Simulation summary

DFT-r2SCAN predicts that Sc11Rh4Ga9 [No. 65] has an E_above_hull of 23 meV per atom, an atomisation energy per atom of 4.62 eV per atom, a N(EF) of 0.50 per eV per atom, a bare Sommerfeld coefficient of 28.1 mJ/(mol K²) and a calculated density of 5.83 g/cm³.
r2SCAN+U predicts that SrCo2SbF8 [P-1] has an E_above_hull of 281 meV per atom, a N(EF) of 0.55 per eV per atom, a bare Sommerfeld coefficient of 15.5 mJ/(mol K²), a calculated density of 4.80 g/cm³ and a formation energy E_f calculated with spin–orbit coupling (SOC) of -2.527 eV per atom.
DFT-r2SCAN gives YNbGe [No. 129] an E_above_hull of 0.0 meV per atom, an atomisation energy per atom of 5.57 eV per atom, a N(EF) of 0.32 per eV per atom, a bare Sommerfeld coefficient of 2.28 mJ/(mol K²) and a calculated density of 6.63 g/cm³.
DFT-r2SCAN gives Ta2CAs [R3m] an E_above_hull of 64 meV per atom, an atomisation energy per atom of 7.20 eV per atom, a N(EF) of 0.42 per eV per atom, a bare Sommerfeld coefficient of 3.92 mJ/(mol K²), a calculated density of 13.19 g/cm³ and a formation energy E_f calculated with spin–orbit coupling (SOC) of -0.599 eV per atom.